formula	symmetry	theory	result
Rb2NpPu2Se6	C2/m	r²SCAN+rVV10	E_hull 9 meV/atom; crystal binding energy relative to isolated atoms 4.51 eV atom⁻¹; D_calc 6.10 g/cm³; ΔHf (incl. SOC) -1.734 eV atom⁻¹
Na2CaZn2Se4	C2/m, #12	r²SCAN+rVV10	E_hull 57 meV/atom; crystal binding energy relative to isolated atoms 3.34 eV atom⁻¹; D_calc 4.08 g/cm³
Cs3CaCd2Br9	P-3m1, #164	r²SCAN+rVV10	E_hull 13 meV/atom; crystal binding energy relative to isolated atoms 3.11 eV atom⁻¹; D_calc 4.48 g/cm³
NiP2O7	P-1	r²SCAN+U	E_hull 222 meV/atom; D_calc 3.00 g/cm³
CsCu2Br2Cl	Cmcm	r²SCAN+rVV10	E_hull 21 meV/atom; crystal binding energy relative to isolated atoms 3.23 eV atom⁻¹; D_calc 4.70 g/cm³
Ca3C3I2	Cmcm, #63	r2SCAN meta-GGA	E_hull 90 meV/atom; crystal binding energy relative to isolated atoms 4.74 eV atom⁻¹; D_calc 3.80 g/cm³; ΔHf (incl. SOC) -0.778 eV atom⁻¹
K2MgNp2Se6	C2/m	r²SCAN+rVV10	E_hull 30 meV/atom; crystal binding energy relative to isolated atoms 4.28 eV atom⁻¹; D_calc 5.22 g/cm³; ΔHf (incl. SOC) -1.573 eV atom⁻¹
K2LiCrH6	P-3m1, #164	r2SCAN meta-GGA	E_hull 0.0 meV/atom; crystal binding energy relative to isolated atoms 2.41 eV atom⁻¹; D_calc 1.70 g/cm³